First-principles data

- Ba3CrTa2O9 (No. 12): r²SCAN+U and HSE06 static k value 29.1
- C49 zirconium disilicide, ε_biax = -3% in the (001) plane: PET-OMat-S (machine-learned potential) wavenumber of the lowest-lying optical phonon at the Brillouin zone centre (negative if imaginary) 150.5 cm^-1
- TbOs2Si2 (No. 139): DFT-r2SCAN elastic stiffness C11 301 GPa, elastic stiffness C12 107 GPa, elastic stiffness C13 129 GPa, elastic stiffness C33 263 GPa, elastic stiffness C44 92.0 GPa, elastic stiffness C66 120 GPa
- Ta2NbMoSe8 (No. 187), substitutional In on the Nb site (In_{Nb}), site fraction 1/4: DFT-r2SCAN (remark: doubtful: the cells may differ in a second way, such as a distortion that only some of them made, so their differences needn't come from the stated change) near-Fermi-level density of states (DOS, window half-width ≈ 0.4 eV) 0.423 states/eV per atom
- SrPtGeSi (No. 63): DFT-r2SCAN Ge quadrupolar coupling constant C_Q (absolute value) 32.6 MHz, highest zero-field quadrupole resonance frequency of the Ge nuclei 5.36 MHz, EFG tensor eigenvalue V_zz for Si -2.56 ×10²¹ V/m², asymmetry parameter of the electric field gradient at Si 0.66
- SrAuCuSi2 (No. 119), uniaxially strained by -0.8% along [001]: DFT (LDA) theoretical band gap 0.00 eV
- CoNi2Al4 (No. 166): DFT-r2SCAN bulk modulus 156 GPa
- Zr3NiIrPtAl3 (P-6): DFT-r2SCAN bulk resistivity times mean free path along the axis where the product is largest 149 ×10⁻¹⁶ Ω m²
- TiMnCu4Ga2 (No. 123): DFT-r2SCAN shortest Cu–Ga distance 2.57 Å, shortest Mn–Cu distance 2.57 Å, shortest Ti–Cu distance 2.58 Å
- Cs2TiF5 (No. 47): r²SCAN+U EFG tensor eigenvalue V_zz for Ti -7.41 ×10²¹ V/m², asymmetry parameter of the electric field gradient at Ti 0.80, Ti quadrupolar coupling constant C_Q (absolute value) 44.2 MHz, highest zero-field quadrupole resonance frequency of the Ti nuclei 8.83 MHz
- Zr2FePdSb2 (No. 122), for T = 600 K: DFT-r2SCAN third-order anharmonic force in classically sampled thermal configurations as a percent of the harmonic force 18, percent 4-phonon contribution to τ⁻¹ of heat-carrying phonons 6, coherence contribution to lattice thermal conductivity in percent 6
- MoP2O7 (No. 15): DFT-HSE06 theoretical band gap 1.78 eV
- (BF3)(SOF2)(CF4)2 (P1): r²SCAN+D4 magnetic moment per atom 0.00 μB per atom
- Hg2GeSiAs4 (I-4), +2% uniaxial strain along [001], other dimensions held: DFT-HSE06 theoretical band gap 0.00 eV
- Sr2CaPd4Sb3 (No. 115): DFT-r2SCAN ε_2^inter(3 eV) 10, ε_2^inter(5 eV) 5.7
- MoRu3Al2 (P4/mmm), (110) surface, 8.4 Å film: HISS near-Fermi-level density of states (DOS, window half-width ≈ 0.2 eV) 0.303 states/eV per atom